Ag2InGaTe4 (I-4); DFT-r2SCAN; volume of the conventional unit cell 518.1 Å³; number of formula units Z 2; volume per atom 32.38 Å³
Mg3Zn5O8 (Cm); rigid-ion Morse (force field); volume of the conventional unit cell (32 atoms) 394.2 Å³; volume per atom 12.32 Å³